Calculated properties

At the PET-OMat-S (machine-learned potential) level, ordered Hf1.5Zr1.5N2 (Cm) shows a volume of the conventional unit cell (20 atoms) of 285.5 Å³.
At the GGA-PBEsol level, half-Heusler MgPtSn shows a volume of the conventional unit cell of 247.6 Å³ and a number of atoms in the cell of 12.
At the r2SCAN+D3(BJ)-ATM level, Zr3PdZn2 (P4/mmm) shows a volume of the unit cell (Z = 1) of 109.2 Å³.
At the WC level, CdGa2Se4 (cadmium gallium selenide) (P-42m) shows a unit-cell volume (Z = 1) of 177.6 Å³ and a volume per atom of 25.37 Å³.